Simulation summary

VSnS4 [Cmmm] by DFT (PBE) (remark: another spin order may be lower) → magnetic moment 1.05 μB/formula unit
PuSi3 [Pm-3m] by DFT (r2SCAN) (remark: not the ground state) → net magnetic moment 4.66 μB/formula unit
MgY2CrB [P4/mmm] by SCAN+rVV10 (remark: another spin order may be lower) → net moment per formula unit 2.76 μB
GaZr4Se8 [R-3m] by r²SCAN+rVV10 → net magnetic moment 0.00 μB/formula unit
Ti3Co2PdGe3 [Amm2] by DFT (PBEsol) (remark: another spin order may be lower) → total spin moment 0.63 μB/formula unit
ReGa31Sb8As24 [R3m] by DFT (r2SCAN) → total spin moment 0.00 μB/formula unit
Sc(OH)2Br [P2_1/c] by r²SCAN+rVV10 → total spin moment per formula unit 0.00 μB
K2Co2Si2O7 [P-31m] by DFT (r2SCAN) (remark: another spin order may be lower) → net magnetic moment 5.99 μB/formula unit
FeMoN2 [P63/mmc] by DFT (r2SCAN) → net magnetic moment 0.00 μB per formula unit
FeNi [R-3m] by DFT (PBE) → magnetic moment per formula unit 3.21 μB
UOBr [R-3m] by r²SCAN+rVV10 → magnetic moment 0.00 μB per formula unit
Zn2PtO4 [P2_1/m] by hybrid DFT (HSE06) → magnetic moment per formula unit 0.00 μB
SrGa2S4 [Fddd] by DFT (r2SCAN) → magnetic moment 0.00 μB/formula unit
Zr3NbSe8 [R-3m] by DFT (r2SCAN) (remark: the magnetic order is undecided) → total magnetic moment per formula unit 0.00 μB
AlFe3O6 [R3] by DFT (PBEsol) → magnetic moment 5.0 μB/formula unit
ScGaCl4 [P2/c] by r²SCAN+D4 → magnetic moment 0.00 μB per formula unit
Ti6PdAu [P4/mmm] by DFT (r2SCAN) → magnetic moment per formula unit 0.00 μB
CuNiFe4O8 [C2/m] by r²SCAN+U → total spin moment 3.00 μB per formula unit
CrOF [Pmmn] by r²SCAN+U+rVV10 → total magnetic moment per formula unit 0.00 μB
NaMgPdCl6 [C2/c] by DFT (r2SCAN) → magnetic moment 1.00 μB per formula unit
La4CoPt [C2/c] by DFT (r2SCAN) → total magnetic moment per formula unit 0.00 μB
RuRh [Pm-3m] by DFT (PBE) (remark: doubtful) → net moment 0.35 μB/formula unit
LiBa2Cd2As3 [P6_3/mmc] by r²SCAN+rVV10 → magnetic moment 0.00 μB per formula unit
Th3PuTiN5 [Imm2] by DFT (r2SCAN) (remark: the magnetic order is undecided) → magnetic moment per formula unit 0.00 μB